Computed values

triclinic Tb19As7Se18 [P1] by r²SCAN+rVV10 (remark: 4f moments left out) -> net magnetisation per formula unit 0.00 Bohr magnetons
triclinic Rb10Ca2O7 [P1] by DFT-r2SCAN -> net magnetisation per formula unit 0.00 Bohr magnetons
monoclinic RbKSiO3 [P21] by DFT-PBEsol -> net magnetisation per formula unit 0.00 Bohr magnetons
triclinic SrAcVTcO6 [P-1] by DFT-r2SCAN -> net magnetisation per formula unit 1.0 Bohr magnetons
orthorhombic Sr2Au3As [Fmmm] by r²SCAN+rVV10 -> net magnetisation per formula unit 0.00 Bohr magnetons
triclinic C6H20CuMnO16 [P-1] by r²SCAN+U+rVV10 -> net magnetisation per formula unit 4.00 Bohr magnetons
monoclinic Cd2ZnSe3 [Cc] by DFT-r2SCAN -> net magnetisation per formula unit 0.00 Bohr magnetons
tetragonal MnFe3 [P4/mmm] by RPBE (remark: other calculations of this phase find no net moment) -> net magnetisation per formula unit 7.73 Bohr magnetons